Simulation summary

crystal & space group & method & result \\
\hline
MoTi$_{2}$N$_{3}$ & P$\bar{3}$m1, no. 164 & PET-OMat-S (machine-learned potential) & unit cell volume (6 atoms) 58.46 Å³; volume per atom 9.744 Å³ \\
Co$_{2}$CdO$_{4}$ spinel & - & r2SCAN meta-GGA & unit cell volume 580.7 Å³; number of atoms in the cell 56; volume per atom 10.37 Å³ \\